Computed values

Crystal & Symmetry & Method & Remark & Result \\
\hline
CuNb$_{2}$ & #123 & SevenNet-l3i5 (machine-learned potential) & doubtful: it relaxed to a cell whose proportions differ from the given one's by over 8% & unit-cell volume (Z = 1) 55.26 Å³ \\
Ta6FeAlGa & P-6 & PBEsol & - & unit-cell volume (9 atoms) 147.3 Å³; volume per atom 16.37 Å³ \\
B$_{6}$EuTa$_{2}$ & #71 & r2SCAN & - & unit-cell volume (18 atoms) 200.5 Å³ \\
CMoNTi$_{2}$W & #44 & PBE & - & unit-cell volume 152.0 Å³; number of formula units Z 2; volume per atom 12.67 Å³ \\
AlLa$_{2}$O$_{6}$Sc & #187 & SevenNet-0 (machine-learned potential) & - & unit-cell volume (10 atoms) 145.6 Å³; volume per atom 14.56 Å³ \\
Hf$_{2}$Mo & #164 & BEEF-vdW & - & unit-cell volume (6 atoms) 118.1 Å³ \\
Br$_{4}$Cs$_{2}$Fe & #2 & r2SCAN+U+rVV10 & - & unit-cell volume 524.4 Å³; number of formula units Z 2 \\
Tl2ZnTe2 & P42/mcm & r2SCAN+rVV10 & - & unit-cell volume (10 atoms) 329.2 Å³; volume per atom 32.92 Å³ \\